Calculated properties

Formula; Space group; System; Method; Remark; Result
antifluorite Mg2Ge; Fm-3m; -; r²SCAN; -; "lattice dilation term of the bandgap temperature coefficient at 300 K 0.04 meV/K; zero-point lattice expansion (ZPLE) contribution to the band gap ZPR 6 meV; band gap shift at 300 K due to zero-point and thermal lattice expansion 14 meV"
GaNiAgF6; P-31c; T/K = 600; r²SCAN+U; -; "median group speed of heat-carrying modes in the direction of best heat conduction 1.5 km s⁻¹; median relaxation time τ of the heat carriers in the direction of maximum thermal conductivity 1.6 ps"
CdSiAsP; I2_12_12_1; As vacancy; r²SCAN with HSE06 band edges; further charges may be stable; "ZPL position for electron capture by a center of charge 0 0.99 eV; lattice relaxation energy for electron capture by the 0 charge state 0.16 eV; average phonon energy for electron capture in charge state 0 39 meV; classical electron capture barrier ΔEb (initial charge 0) 1.05 eV; luminescence band maximum for radiative capture of an electron by the defect with charge 0 0.82 eV; emission FWHM at 300 K for electron capture in charge state 0 0.23 eV"
Ba2Si5N8; Pmn2_1; -; r²SCAN; -; "electron density-of-states effective mass 2.4 m₀; conduction band effective density of states Nc at 300 K 9.6e+19 cm^-3; energy difference between the first and second conduction bands 0.17 eV; mh 2.1 m₀; density of states effective mass of holes 5.3 m₀; effective density of states at the valence band edge at 300 K 3.1e+20 cm^-3"
GaInZn4O7; P6_3/mmc; T/K = 600; r²SCAN; -; "κph 9.9 W/mK; monoisotopic lattice thermal conductivity 10 W/mK; polycrystalline lattice thermal conductivity (100 nm grain size) 6.8 W/mK; lattice heat diffusivity 3.0 mm²/s; volumetric heat capacity at constant volume 3.30 MJ/(m³ K); Cv-weighted anharmonic phonon linewidth as % of frequency 2.8"
Cd2Hg2S3Se; Pm; -2.25% biaxial strain in the (010) plane, other dimensions held; PBEsol; -; "strain energy 11.63 meV atom⁻¹; mean in-plane stress (negative in compression) -3.193 GPa"
BeMgGeSiAs4; I-4; -; r²SCAN; -; E_form -0.29 eV per atom
BiAl8As7; F-43m; -; Boltzmann equation in r²SCAN; -; "r2SCAN Boltzmann-transport lattice thermal conductivity anisotropy (highest/lowest direction) at 300 K 1.00; minimum over directions of the lattice thermal conductivity κl at 300 K from r2SCAN Boltzmann transport 37.71 W/mK; average relative linewidth ⟨Γ/ω⟩ at 300 K from the r2SCAN phonon Boltzmann equation 0.30 %; average κL at 300 K (BTE, r2SCAN) 37.71 W/mK; mean phonon thermal conductivity κph at 300 K and 20 nm grain size calculated with the r2SCAN functional 5.44 W/mK"
ZnNiCoMn; F-43m; -; r²SCAN; -; "Mn 3d orbital occupancy per atom 5.8; barycentre of the filled part of the Mn 3d band referenced to the Fermi energy -2.20 eV; Co 3d orbital occupancy per atom 8.0; barycentre of the filled part of the Co 3d band referenced to the Fermi energy -1.65 eV; Ni 3d orbital occupancy per atom 8.9; barycentre of the filled part of the Ni 3d band referenced to the Fermi energy -1.86 eV"
CrCsTeO6; P312; at 5 gigapascals; LAK; -; maximum spin magnetic moment on a single atom 1.224 Bohr magnetons
Y8CSe4S3; R-3m; -; r²SCAN; -; DOS at the Fermi level 0.32 per eV per atom
Nb4Zr2C3Sb3; C2/c; -; r²SCAN; -; DOS at the Fermi level 0.34 per eV per atom
Ga2BeO4; R-3; temperature: 300; r²SCAN; -; "largest eigenvalue of κ_lat (r2SCAN, phonon BTE, T = 300 K) 19.38 W/mK; r2SCAN-BTE orientationally averaged lattice thermal conductivity at 300 K in the isotopically pure limit 14.29 W/mK; 4-phonon to total scattering rate ratio for heat-carrying modes (phonon BTE, r2SCAN, 300 K) 5.1 %; r2SCAN BTE mean free path Λ50 at 50% thermal conductivity accumulation at 300 K 105.6 nm; r2SCAN-BTE κl ∥ a at 300 K 11.54 W/mK; lattice contribution to the thermal conductivity along b at 300 K (Boltzmann transport, r2SCAN meta-GGA) 11.54 W/mK"
Cr2LaC2; Fddd; -; r²SCAN; -; "Re εr at 633 nm wavelength 2.4; absorptive part ε2 of the complex permittivity for 633 nm light 17"
Pd4Zr2HfAs4; Pm; hole carriers; r²SCAN+SOC; The undoped crystal's own electrons and holes change the coefficient by 10 μV/K or more up to 10²⁰ per cm³ at 300 K, up to 10²¹ at 600 K and up to 10²¹ at 900 K, and the second set's often at heavier doping and lower temperature too. Those values, of which some even have their sign reversed, hang on the overlap, and on giving electrons and holes the same relaxation time. r2SCAN can close a real gap. HSE06 gives these bands no gap; "thermoelectric power at 300 K and a carrier density of 1e+18 cm⁻³ -7 μV/K; thermoelectric power at 300 K and a carrier density of 1e+19 cm⁻³ -7 μV/K; thermoelectric power at 300 K and a carrier density of 1e+20 cm⁻³ -2 μV/K; thermoelectric power at 300 K and a carrier density of 1e+21 cm⁻³ 30 μV/K"
Nb2CTeS; P3m1; -; r²SCAN+rVV10; -; "monolayer thickness t (top to bottom atomic plane) 5.98 angstrom; layer strain upon isolation from the bulk 0.0 %; layer-to-layer distance in the crystal 9.18 angstrom; d_min (interlayer, atom to atom) 3.73 angstrom"
AgCsTeS3; P2_1/c; -; r²SCAN+rVV10; -; "modulus of rigidity 11.3 GPa; elastic modulus 28.6 GPa; Poisson's ratio 0.27; density 4.43 g/cm³; K 20.2 GPa; universal anisotropy 0.87"
TiLa3O4Cl5; Pnma; -; r²SCAN; -; "convex hull distance ΔE_hull 0.0 meV atom⁻¹; E_coh 5.89 eV per atom; density 4.64 g/cm³"
TaSr3P3O; Pnma; -; r²SCAN+rVV10; -; "O quadrupolar coupling magnitude 0.264 MHz; position of the highest-frequency peak in the oxygen NQR spectrum 0.079 MHz"
Sn3O4; P42/mbc; holes; HSE06+SOC; -; "thermoelectric power at 300 K and a carrier density of 1e+18 cm⁻³ 628 μV/K; thermoelectric power at 300 K and a carrier density of 1e+19 cm⁻³ 430 μV/K; thermoelectric power at 300 K and a carrier density of 1e+20 cm⁻³ 240 μV/K; thermoelectric power at 300 K and a carrier density of 1e+21 cm⁻³ 84 μV/K"
MnSn2F6; C2/c; -; r²SCAN+U; -; asymptotic Curie temperature 2.6 K
ordered Sr4Sb0.5As2.5; I-4; -; r²SCAN+rVV10; -; DOS(EF) (with SOC) 0.72 per eV per atom
YMgCrS4; Imma; -; r²SCAN; -; "Y 4d orbital occupancy per atom 1.8; Cr 3d orbital occupancy per atom 4.6; mean energy of the filled chromium 3d states measured from the valence band edge -1.81 eV; S 3p orbital occupancy per atom 4.9; mean energy of the filled sulfur 3p states measured from the valence band edge -2.10 eV"
L12 Pt3Ag; Pm-3m; -; HSEsol; doubtful; N(E) within ~0.2 eV of EF 0.557 states/eV per atom